{"compound": "Pt4Cu", "space_group": "I4/m", "method": "r2SCAN", "elastic shear modulus [GPa]": 63, "elastic modulus (E) [GPa]": 174}
{"compound": "CeTe", "space_group": "Fm-3m", "method": "r2SCAN+rVV10", "Ce–Te nearest-neighbor distance [Å]": 3.20}
{"compound": "Ba3Lu2O5F2", "space_group": "I4/mmm", "method": "r2SCAN shifted to the HSE06 gap", "direct absorption onset at α = 1 μm⁻¹ [eV]": 5.31, "calculated absorption onset energy minus bandgap [eV]": 0.20, "direct absorption onset at α = 10 μm⁻¹ [eV]": 6.43, "direct absorption coefficient at 589 nm [per μm]": 0.00, "photovoltaic efficiency limit of a 0.5 μm film from direct optical transitions [%]": 0.0}
{"compound": "Sc6ZnP2Se3", "space_group": "C2/m", "method": "r2SCAN", "electronic DOS at the Fermi energy [per eV per atom]": 0.35}
{"compound": "intermetallic TaCoNi2", "space_group": "I4/mmm", "system": "(114)-oriented surface", "method": "r2SCAN", "E_vac − E_F [eV]": 4.40}
{"compound": "K2Mg3Te4", "space_group": "P1", "method": "r2SCAN+rVV10", "net magnetic moment μ [μB per atom]": 0.00}
{"compound": "bismuth gallium telluride BiGaTe", "space_group": "Cm", "system": "As atom occupying a Te lattice site, site 2a at 0.25 0 0.68", "method": "r2SCAN+rVV10 with HSE06 band edges", "number of unpaired electrons in the 0 charge state": 1, "number of unpaired electrons in the -1 charge state": 0.00}
{"compound": "AsSeZr", "space_group": "C2/m", "method": "r2SCAN", "unit-cell parameter a [Å]": 6.402, "lattice parameter b [Å]": 12.85, "lattice constant c [Å]": 3.689, "density ρ [g/cm3]": 6.566, "average nearest-neighbor distance [Å]": 2.655, "mean separation ⟨d⟩ between arsenic and its 6 closest neighbors [Å]": 2.775}
{"compound": "amorphous Co70Hf15Si15", "method": "r2SCAN", "remark": "a learned potential made the glass", "density ρ [g/cm3]": 9.69}
{"compound": "yttrium phosphide Y2P", "space_group": "P4/nmm", "method": "PBEsol", "average volume per atom [Å³/atom]": 22.5}
{"compound": "rubidium sodium ruthenium oxide RbNaRu2O8", "space_group": "P2/c", "method": "r2SCAN", "mean Rb Bader volume [Å3]": 26.2, "mean Na Bader volume [Å3]": 8.9, "mean Ru Bader volume [Å3]": 11.7, "mean O Bader volume [Å3]": 17.4}
{"compound": "SSe3Zn4", "space_group": "P-43m", "system": "(110)-oriented surface, outermost layer Zn2Se2, subsurface Zn2SeS and, on the other side, outermost layer Zn2SeS, subsurface Zn2Se2", "method": "r2SCAN", "average surface energy [J/m^2]": 0.44, "mean direction-averaged surface stress (tensile positive) [N/m]": 0.3}
{"compound": "intermetallic Fe3Pt2Ni3", "space_group": "Pmmm", "system": "neutral Fe-on-Ni antisite (next to 4 Fe, 4 Ni and 4 Pt), 32-atom cell, from the pure elements", "method": "SevenNet-l3i5 (machine-learned potential)", "energy of formation [eV]": -0.26}
{"compound": "intermetallic Nb3Mo4", "space_group": "I4/mmm", "method": "r2SCAN", "mean Nb Bader volume [Å3]": 15.0, "mean Mo Bader volume [Å3]": 17.7}
{"compound": "C19H15O2P", "space_group": "P-1", "method": "r2SCAN+rVV10", "H–O nearest-neighbor distance [Å]": 1.01, "C–H nearest-neighbor distance [Å]": 1.08, "C–O nearest-neighbor distance [Å]": 1.23, "first-neighbor distance r(C–C) [Å]": 1.39, "C–P nearest-neighbor distance [Å]": 1.83}
{"compound": "Sr2Au4GaAl3", "space_group": "P-4m2", "method": "r2SCAN", "real part ε_1 of the complex permittivity for 633 nm light": -14, "imaginary part of the relative permittivity at 633 nm": 19}